Simulation summary

According to r2SCAN, triclinic P2Pd2Pt5 (P-1) has an orbital-resolved DOS at EF for Pd 4d (eV⁻¹ per Pd atom) of 0.39, an orbital-resolved DOS at EF for Pt 5d (eV⁻¹ per Pt atom) of 0.40 and an orbital-resolved DOS at EF for P 3p (eV⁻¹ per P atom) of 0.30.

According to r2SCAN+rVV10, tetragonal Ag2AuGeTe4 (I-42m) has an orbital-resolved DOS at EF for Ag 4d (eV⁻¹ per Ag atom) of 0.21, an orbital-resolved DOS at EF for Au 5d (eV⁻¹ per Au atom) of 0.32, an orbital-resolved DOS at EF for Ge 4s (eV⁻¹ per Ge atom) of 0.016, an orbital-resolved DOS at EF for Ge 4p (eV⁻¹ per Ge atom) of 0.052, an orbital-resolved DOS at EF for Te 5s (eV⁻¹ per Te atom) of 0.005 and an orbital-resolved DOS at EF for Te 5p (eV⁻¹ per Te atom) of 0.72.

At the r2SCAN level, Nb3VMn4 (P4/mmm) shows an orbital-resolved DOS at EF for Nb 4d (eV⁻¹ per Nb atom) of 0.45, an orbital-resolved DOS at EF for V 3d (eV⁻¹ per V atom) of 0.27 and an orbital-resolved DOS at EF for Mn 3d (eV⁻¹ per Mn atom) of 0.42.

According to r2SCAN, monoclinic As2BiSb3Sc6 (C2/m) has an orbital-resolved DOS at EF for Sc 3d (eV⁻¹ per Sc atom) of 0.21, an orbital-resolved DOS at EF for Bi 6s (eV⁻¹ per Bi atom) of 0.001, an orbital-resolved DOS at EF for Bi 6p (eV⁻¹ per Bi atom) of 0.12, an orbital-resolved DOS at EF for Sb 5s (eV⁻¹ per Sb atom) of 0.001, an orbital-resolved DOS at EF for Sb 5p (eV⁻¹ per Sb atom) of 0.10 and an orbital-resolved DOS at EF for As 4s (eV⁻¹ per As atom) of 0.001.

At the r2SCAN level, Ca4Rh7Sn6 (Im-3m) shows an orbital-resolved DOS at EF for Ca 3d (eV⁻¹ per Ca atom) of 0.18, an orbital-resolved DOS at EF for Rh 4d (eV⁻¹ per Rh atom) of 0.31, an orbital-resolved DOS at EF for Sn 5s (eV⁻¹ per Sn atom) of 0.018 and an orbital-resolved DOS at EF for Sn 5p (eV⁻¹ per Sn atom) of 0.38.

At the r2SCAN level, hexagonal Ge6V6Zr (P6/mmm) shows an orbital-resolved DOS at EF for Zr 4d (eV⁻¹ per Zr atom) of 0.20, an orbital-resolved DOS at EF for V 3d (eV⁻¹ per V atom) of 0.73, an orbital-resolved DOS at EF for Ge 4s (eV⁻¹ per Ge atom) of 0.006 and an orbital-resolved DOS at EF for Ge 4p (eV⁻¹ per Ge atom) of 0.078.

According to r2SCAN, tetragonal Ni3Si (I4/mmm) has an orbital-resolved DOS at EF for Ni 3d (eV⁻¹ per Ni atom) of 1.16 and an orbital-resolved DOS at EF for Si 3p (eV⁻¹ per Si atom) of 0.27.

According to r2SCAN, cubic O3Tl2 has an orbital-resolved DOS at EF for Tl 6s (eV⁻¹ per Tl atom) of 0.00, an orbital-resolved DOS at EF for Tl 6p (eV⁻¹ per Tl atom) of 0.00 and an orbital-resolved DOS at EF for O 2p (eV⁻¹ per O atom) of 0.073.

At the r2SCAN level, hexagonal Ga3Ir2Ti3 (P-62m) shows an orbital-resolved DOS at EF for Ti 3d (eV⁻¹ per Ti atom) of 0.46, an orbital-resolved DOS at EF for Ir 5d (eV⁻¹ per Ir atom) of 0.099, an orbital-resolved DOS at EF for Ga 4s (eV⁻¹ per Ga atom) of 0.013 and an orbital-resolved DOS at EF for Ga 4p (eV⁻¹ per Ga atom) of 0.14.

At the r2SCAN+rVV10 level, rhombohedral Mo6SrTe8 (R-3) shows an orbital-resolved DOS at EF for Sr 4d (eV⁻¹ per Sr atom) of 0.10, an orbital-resolved DOS at EF for Mo 4d (eV⁻¹ per Mo atom) of 0.60, an orbital-resolved DOS at EF for Te 5s (eV⁻¹ per Te atom) of 0.010 and an orbital-resolved DOS at EF for Te 5p (eV⁻¹ per Te atom) of 0.33.

At the r2SCAN level, NbRu5Ga4 (P4/mmm) shows an orbital-resolved DOS at EF for Nb 4d (eV⁻¹ per Nb atom) of 0.20, an orbital-resolved DOS at EF for Ru 4d (eV⁻¹ per Ru atom) of 0.94, an orbital-resolved DOS at EF for Ga 4s (eV⁻¹ per Ga atom) of 0.008 and an orbital-resolved DOS at EF for Ga 4p (eV⁻¹ per Ga atom) of 0.12.

According to r2SCAN, orthorhombic Ru4Si12Tb3 (Cmce) has an orbital-resolved DOS at EF for Tb 5d (eV⁻¹ per Tb atom) of 0.31, an orbital-resolved DOS at EF for Ru 4d (eV⁻¹ per Ru atom) of 0.31 and an orbital-resolved DOS at EF for Si 3p (eV⁻¹ per Si atom) of 0.11.